With r²SCAN, harmonic, we obtain for KNbS2 (space group P63/mmc, No. 194) an upper edge divided by lower edge of the lowest-frequency gap in the r2SCAN phonon spectrum (set to 1 without a gap) of 1.13, a maximum phonon wavenumber at the r2SCAN level of 410 cm-1, a softest optical mode frequency at the Γ point (r2SCAN, negative for an unstable mode) of 53 cm-1, an average vibrational frequency of K (r2SCAN) of 143 cm-1, a square root of the one-axis MSD of potassium atoms at 298 K calculated with the r²SCAN functional of 0.108 Å and a square root of the one-axis MSD of potassium atoms at 0 K calculated with the r²SCAN functional of 0.057 Å. With r²SCAN, harmonic, we obtain for Nd3Cu4Sn4 (space group Immm, No. 71) an upper edge divided by lower edge of the lowest-frequency gap in the r2SCAN phonon spectrum (set to 1 without a gap) of 1, a maximum phonon wavenumber at the r2SCAN level of 202 cm-1, a softest optical mode frequency at the Γ point (r2SCAN, negative for an unstable mode) of 34 cm-1, an average vibrational frequency of Sn (r2SCAN) of 125 cm-1, a square root of the one-axis MSD of tin atoms at 298 K calculated with the r²SCAN functional of 0.084 Å and a square root of the one-axis MSD of tin atoms at 0 K calculated with the r²SCAN functional of 0.037 Å.